Calculated properties

crystal; symmetry; case; theory; remark; result
Sr2NiIn2; C2/m; -; DFT-r2SCAN; -; states at the Fermi level 0.56 per eV per atom
In₃BiTe; P2₁/m; -; r2SCAN+rVV10; -; formation energy -0.1 eV per atom
Sr₄Mo₃O₁₀; Immm; -; r2SCAN+U; -; "mean Bader basin volume (Sr) 16.5 Å³; mean Bader basin volume (Mo) 10.0 Å³; mean Bader basin volume (O) 13.3 Å³"
TaNi₃(100) (Pmmn)/SrCaSi(100) (Pnma) junction; -; -; r2SCAN+rVV10; -; "shortest distance across 2.75 Å; interface dipole 2.95 eV"
K₂Cm₂Ti₃O₁₀; I4/mmm; -; DFT-r2SCAN; -; "energy above hull 15 meV/atom; cohesive energy 6.24 eV/atom; density 6.63 g/cm³; net moment 0.00 μB per formula unit; formation energy with spin-orbit coupling -3.189 eV/atom"
SrPd₅(101̄0) (P6/mmm)/BaSrTi₂O₆(110) (I4mm) [perovskite (100)] junction; -; -; r2SCAN+rVV10; this method failed a lab check: work of separation; work of separation 1.54 J/m²
melt-quenched amorphous Ta–Hf–Zn–Nb–O (17.9 at.% Ta, 8 at.% Hf, 2.8 at.% Zn, 2.2 at.% Nb and 69.1 at.% O); -; -; DFT-r2SCAN; a learned potential made the glass; static dielectric constant 19.594
Pd₂Zn; P2/m; -; DFT-r2SCAN; -; resistivity times mean free path along worst axis 17.6 ×10⁻¹⁶ Ω m²
KVO2(SO4); P212121; at 300 K; DFT-r2SCAN; -; cubic forces at classical thermal displacements percent of harmonic 14
SnPb₃STe₃; Pmm2; -; N12; -; calculated band gap 0.3 eV
a-FeHfB (atomic ratio Fe:Hf:B = 67:5:28); -; -; DFT-r2SCAN; a learned potential made the glass; "density 7.906 g/cm³; formation energy -0.062 eV/atom"
Co₂Ge₂STe₃; R3m; in the unit cell of Sn₂Ge₂STe₃; SevenNet-0 (machine-learned potential); -; lowest optical phonon at the zone centre (negative if imaginary) -130.2 cm⁻¹
Mg₅Bi₂; C2/c; -; r2SCAN+rVV10; -; "states at the Fermi level per eV per atom of its element (Bi 6s) 0.021; states at the Fermi level per eV per atom of its element (Bi 6p) 0.36"
InSbSe₃ (010) surface; Cmc2₁; -; r2SCAN+rVV10; -; "surface semilocal electron affinity 4.96 eV; surface semilocal ionisation energy 5.37 eV"
gurimite (barium orthovanadate); -; F incorporated on the O sublattice, crystallographic site 6c, frac. coords. [0, 0, 0.33]; r2SCAN with HSE06 band edges; further charges may be stable; emission width at 300 K (hole capture at charge 0) 0.75 eV
Bi₂MgSe₄; R3̄m; n-type conduction; HSE06 with spin–orbit coupling; -; "highest power factor over relaxation time (300 K) 1.9 ×10¹⁰ W/(m K² s); highest power factor over relaxation time (600 K) 5.3 ×10¹⁰ W/(m K² s); highest power factor over relaxation time (900 K) 12 ×10¹⁰ W/(m K² s)"